When SiGa (space group I-4m2) is calculated with AM05, the unit cell volume (4 atoms) is 65.93 Å³.

When Si2GeSn (space group R-3m) is calculated with PET-MAD-S 1.6 (machine-learned potential), the conventional cell volume (hexagonal axes) is 583.5 Å³, the number of formula units Z is 6 and the volume per atom is 24.31 Å³.

When SrSn2F6 (space group C2/c) is calculated with r2SCAN meta-GGA, the volume of the conventional unit cell is 601.6 Å³ and the number of formula units Z is 4.

When K2ZnSe2 (space group Ibam) is calculated with r2SCAN meta-GGA, the unit cell volume is 588.2 Å³, the number of atoms in the cell is 20 and the volume per atom is 29.41 Å³.